DFT results

formula	symmetry	case	method	remark	formation energy [eV/atom]	experiment
Ag3Au7Zn2	P2/m	-	r²SCAN	-	-0.1	-
Hf₄Au₄In₃Ga	P-43m	-	HSE	-	-0.5	-
Cu₅Sn	F-43m	-	WC	-	0.1	-
CdZrNi₂	P4/mmm	-	GGA-PBEsol	-	-0.2	-
Sc₄InGaS₂	P-3m1	2/2 SL	SevenNet-l3i5 (machine-learned potential)	-	-1.2	-
cubic SrTiO₃	-	-	BEEF-vdW, with its ensemble's spread	-	-3.2	formation enthalpy = -1680.7 kJ/mol (298 K)
In₃Ga₃As₂Sb₄	Pmm2	-	TPSS	doubtful: it includes the strain energy of another functional's geometry	-0.1	-
Ti₂CoAl₄	Cm	-	MS-PBEl	doubtful: it includes the strain energy of another functional's geometry	-0.3	-
CsTlTaCl₆	P3m1	-	PET-OMat-S (machine-learned potential)	-	-1.6	-
LaNiPtAl₂	P4/nmm	-	r²SCAN	-	-0.9	-
Hf₁₀Ga₆N	P-31m	-	GGA-PBEsol	-	-0.7	-
Sc2Rh6B	Fm-3m	-	r²SCAN	-	-0.8	-